First-principles data

According to r2SCAN + SOC, holes in ordered MgTe0.75Se0.25 [P-4m2, no. 115] has a S at carrier concentration 1e+18 cm⁻³ and T = 900 K of 719 μV/K, a S at carrier concentration 1e+19 cm⁻³ and T = 900 K of 521 μV/K, a S at carrier concentration 1e+20 cm⁻³ and T = 900 K of 328 μV/K and a S at carrier concentration 1e+21 cm⁻³ and T = 900 K of 155 μV/K.
At the HSE06 + SOC level, electrons in ordered CdSiAs0.5P1.5 [C2, no. 5] shows a S at carrier concentration 1e+18 cm⁻³ and T = 900 K of -559 μV/K, a S at carrier concentration 1e+19 cm⁻³ and T = 900 K of -365 μV/K, a S at carrier concentration 1e+20 cm⁻³ and T = 900 K of -201 μV/K and a S at carrier concentration 1e+21 cm⁻³ and T = 900 K of -95 μV/K.
According to HSE06 + SOC, holes in Y3In3HfSe8 [R-3m, no. 166] has a S at carrier concentration 1e+18 cm⁻³ and T = 900 K of 287 μV/K, a S at carrier concentration 1e+19 cm⁻³ and T = 900 K of 272 μV/K and a S at carrier concentration 1e+20 cm⁻³ and T = 900 K of 112 μV/K.
At the HSE06 + SOC level, holes in CuC4ONH7Cl [C2/m, no. 12] (remark: The holes are so heavy that they may hop rather than move in bands, which the calculation assumes) shows a S at carrier concentration 1e+18 cm⁻³ and T = 900 K of 786 μV/K, a S at carrier concentration 1e+19 cm⁻³ and T = 900 K of 587 μV/K, a S at carrier concentration 1e+20 cm⁻³ and T = 900 K of 388 μV/K and a S at carrier concentration 1e+21 cm⁻³ and T = 900 K of 182 μV/K.
At the r2SCAN + SOC level, electrons in ZnGa2Te3S [P1, no. 1] shows a S at carrier concentration 1e+18 cm⁻³ and T = 900 K of -512 μV/K, a S at carrier concentration 1e+19 cm⁻³ and T = 900 K of -322 μV/K, a S at carrier concentration 1e+20 cm⁻³ and T = 900 K of -180 μV/K and a S at carrier concentration 1e+21 cm⁻³ and T = 900 K of -96 μV/K.
According to HSE06 + SOC, holes in MgGa2SnN4 [I-42m, no. 121] has a S at carrier concentration 1e+18 cm⁻³ and T = 900 K of 791 μV/K, a S at carrier concentration 1e+19 cm⁻³ and T = 900 K of 593 μV/K, a S at carrier concentration 1e+20 cm⁻³ and T = 900 K of 396 μV/K and a S at carrier concentration 1e+21 cm⁻³ and T = 900 K of 206 μV/K.
At the HSE06 + SOC level, holes in ordered Ba0.5Sr1.5Ge [Pmc2_1, no. 26] shows a S at carrier concentration 1e+18 cm⁻³ and T = 900 K of -112 μV/K, a S at carrier concentration 1e+19 cm⁻³ and T = 900 K of 333 μV/K, a S at carrier concentration 1e+20 cm⁻³ and T = 900 K of 250 μV/K and a S at carrier concentration 1e+21 cm⁻³ and T = 900 K of 112 μV/K.
According to HSE06 + SOC, electrons in CaB2C2 [I4/mcm, no. 140] has a S at carrier concentration 1e+18 cm⁻³ and T = 900 K of -491 μV/K, a S at carrier concentration 1e+19 cm⁻³ and T = 900 K of -448 μV/K, a S at carrier concentration 1e+20 cm⁻³ and T = 900 K of -258 μV/K and a S at carrier concentration 1e+21 cm⁻³ and T = 900 K of -108 μV/K.
According to HSE06 + SOC, electrons in Ba3B6O11F2 [P2_1, no. 4] has a S at carrier concentration 1e+18 cm⁻³ and T = 900 K of -582 μV/K, a S at carrier concentration 1e+19 cm⁻³ and T = 900 K of -385 μV/K, a S at carrier concentration 1e+20 cm⁻³ and T = 900 K of -197 μV/K and a S at carrier concentration 1e+21 cm⁻³ and T = 900 K of -59 μV/K.
At the HSE06 + SOC level, electrons in BiInSe3 [Cmc2_1, no. 36] shows a S at carrier concentration 1e+18 cm⁻³ and T = 900 K of -552 μV/K, a S at carrier concentration 1e+19 cm⁻³ and T = 900 K of -362 μV/K, a S at carrier concentration 1e+20 cm⁻³ and T = 900 K of -203 μV/K and a S at carrier concentration 1e+21 cm⁻³ and T = 900 K of -103 μV/K.
According to HSE, electrons in NdRh3C [Pm-3m, no. 221] has a S at carrier concentration 1e+18 cm⁻³ and T = 900 K of -9 μV/K, a S at carrier concentration 1e+19 cm⁻³ and T = 900 K of -9 μV/K, a S at carrier concentration 1e+20 cm⁻³ and T = 900 K of -10 μV/K and a S at carrier concentration 1e+21 cm⁻³ and T = 900 K of -15 μV/K.
At the r2SCAN + SOC level, holes in Zr3Pt4Sb4 [I-42m, no. 121] (remark: The undoped crystal's own electrons and holes change the coefficient by 10 μV/K or more up to 10¹⁸ per cm³ at 900 K, and the second set's often at heavier doping and lower temperature too. Those values hang on the gap, and on giving electrons and holes the same relaxation time. HSE06 gives these bands a gap of 1.31 eV) shows a S at carrier concentration 1e+18 cm⁻³ and T = 900 K of 651 μV/K, a S at carrier concentration 1e+19 cm⁻³ and T = 900 K of 522 μV/K, a S at carrier concentration 1e+20 cm⁻³ and T = 900 K of 327 μV/K and a S at carrier concentration 1e+21 cm⁻³ and T = 900 K of 145 μV/K.
At the r2SCAN + SOC level, electrons in hafnium silicon selenide [P4/nmm, no. 129] (remark: The undoped crystal's own electrons and holes change the coefficient by 10 μV/K or more up to 10²¹ per cm³ at 300 K, up to 10²¹ at 600 K and up to 10²¹ at 900 K, and the second set's often at heavier doping and lower temperature too. Those values hang on the overlap, and on giving electrons and holes the same relaxation time. r2SCAN can close a real gap. HSE06 gives these bands no gap) shows a S at carrier concentration 1e+18 cm⁻³ and T = 900 K of -2 μV/K, a S at carrier concentration 1e+19 cm⁻³ and T = 900 K of -2 μV/K, a S at carrier concentration 1e+20 cm⁻³ and T = 900 K of -2 μV/K and a S at carrier concentration 1e+21 cm⁻³ and T = 900 K of -6 μV/K.
According to HSE06 + SOC, holes in Li8PtO6 [R-3, no. 148] (remark: The holes are so heavy that they may hop rather than move in bands, which the calculation assumes) has a S at carrier concentration 1e+18 cm⁻³ and T = 900 K of 832 μV/K, a S at carrier concentration 1e+19 cm⁻³ and T = 900 K of 634 μV/K, a S at carrier concentration 1e+20 cm⁻³ and T = 900 K of 435 μV/K and a S at carrier concentration 1e+21 cm⁻³ and T = 900 K of 233 μV/K.
At the r2SCAN + SOC level, electrons in Sb2AsS2 [C2/m] (remark: The undoped crystal's own electrons and holes change the coefficient by 10 μV/K or more up to 10¹⁸ per cm³ at 600 K and up to 10¹⁹ at 900 K, and the second set's often at heavier doping and lower temperature too. Those values hang on the gap, and on giving electrons and holes the same relaxation time. r2SCAN usually makes a gap too narrow. HSE06 gives these bands a gap of 0.59 eV) shows a S at carrier concentration 1e+18 cm⁻³ and T = 900 K of -132 μV/K, a S at carrier concentration 1e+19 cm⁻³ and T = 900 K of -269 μV/K, a S at carrier concentration 1e+20 cm⁻³ and T = 900 K of -186 μV/K and a S at carrier concentration 1e+21 cm⁻³ and T = 900 K of -93 μV/K.
According to r2SCAN + SOC, holes in InTe2Se [P2_1/m, no. 11] (remark: The undoped crystal's own electrons and holes change the coefficient by 10 μV/K or more up to 10²¹ per cm³ at 300 K, up to 10²¹ at 600 K and up to 10²¹ at 900 K, and the second set's often at heavier doping and lower temperature too. Those values, of which some even have their sign reversed, hang on the overlap, and on giving electrons and holes the same relaxation time. r2SCAN can close a real gap) has a S at carrier concentration 1e+20 cm⁻³ and T = 900 K of -1 μV/K and a S at carrier concentration 1e+21 cm⁻³ and T = 900 K of -4 μV/K.
At the r2SCAN + SOC level, electrons in AgAsO3 [C2/m, no. 12] (remark: The undoped crystal's own electrons and holes change the coefficient by 10 μV/K or more up to 10¹⁸ per cm³ at 900 K, and the second set's often at heavier doping and lower temperature too. Those values hang on the gap, and on giving electrons and holes the same relaxation time. r2SCAN usually makes a gap too narrow. HSE06 gives these bands a gap of 1.97 eV) shows a S at carrier concentration 1e+18 cm⁻³ and T = 900 K of -411 μV/K, a S at carrier concentration 1e+19 cm⁻³ and T = 900 K of -286 μV/K and a S at carrier concentration 1e+20 cm⁻³ and T = 900 K of -119 μV/K.
At the r2SCAN + SOC level, holes in Ca2P2S6 [P21/c] shows a S at carrier concentration 1e+18 cm⁻³ and T = 900 K of 793 μV/K, a S at carrier concentration 1e+19 cm⁻³ and T = 900 K of 595 μV/K, a S at carrier concentration 1e+20 cm⁻³ and T = 900 K of 396 μV/K and a S at carrier concentration 1e+21 cm⁻³ and T = 900 K of 197 μV/K.
According to HSE06 + SOC, electrons in K2Pt [Fm-3m, no. 225] has a S at carrier concentration 1e+18 cm⁻³ and T = 900 K of -671 μV/K, a S at carrier concentration 1e+19 cm⁻³ and T = 900 K of -473 μV/K, a S at carrier concentration 1e+20 cm⁻³ and T = 900 K of -280 μV/K and a S at carrier concentration 1e+21 cm⁻³ and T = 900 K of -120 μV/K.
According to r2SCAN + SOC, holes in ordered Mg0.25Hg0.5Cd0.25S [I-42m, no. 121] (remark: The undoped crystal's own electrons and holes change the coefficient by 10 μV/K or more up to 10¹⁸ per cm³ at 900 K, and the second set's often at heavier doping and lower temperature too. Those values hang on the gap, and on giving electrons and holes the same relaxation time. r2SCAN usually makes a gap too narrow. HSE06 gives these bands a gap of 1.74 eV) has a S at carrier concentration 1e+18 cm⁻³ and T = 900 K of 738 μV/K, a S at carrier concentration 1e+19 cm⁻³ and T = 900 K of 554 μV/K, a S at carrier concentration 1e+20 cm⁻³ and T = 900 K of 358 μV/K and a S at carrier concentration 1e+21 cm⁻³ and T = 900 K of 172 μV/K.
At the HSE06 + SOC level, holes in Mg3MoN4 [Pmn2_1, no. 31] shows a S at carrier concentration 1e+18 cm⁻³ and T = 900 K of 847 μV/K, a S at carrier concentration 1e+19 cm⁻³ and T = 900 K of 648 μV/K, a S at carrier concentration 1e+20 cm⁻³ and T = 900 K of 450 μV/K and a S at carrier concentration 1e+21 cm⁻³ and T = 900 K of 256 μV/K.
At the r2SCAN + SOC level, holes in Ag2SiSe3 [Cc, no. 9] shows a S at carrier concentration 1e+18 cm⁻³ and T = 900 K of 760 μV/K, a S at carrier concentration 1e+19 cm⁻³ and T = 900 K of 563 μV/K, a S at carrier concentration 1e+20 cm⁻³ and T = 900 K of 365 μV/K and a S at carrier concentration 1e+21 cm⁻³ and T = 900 K of 165 μV/K.
At the r2SCAN + SOC level, holes in Ca3UO6 [R-3] shows a S at carrier concentration 1e+18 cm⁻³ and T = 900 K of 786 μV/K, a S at carrier concentration 1e+19 cm⁻³ and T = 900 K of 588 μV/K, a S at carrier concentration 1e+20 cm⁻³ and T = 900 K of 390 μV/K and a S at carrier concentration 1e+21 cm⁻³ and T = 900 K of 194 μV/K.
According to HSE06 + SOC, electrons in strontium aluminosilicate [P-3c1, no. 165] has a S at carrier concentration 1e+18 cm⁻³ and T = 900 K of -543 μV/K and a S at carrier concentration 1e+19 cm⁻³ and T = 900 K of -346 μV/K.